Computed values

GaRhSb₃Y in I4/mmm
functional: r2SCAN+rVV10
V/N: 23.0 Å³/atom

GdO₂ in Fm3̄m
functional: DFT-PBEsol
V/N: 13.0 Å³/atom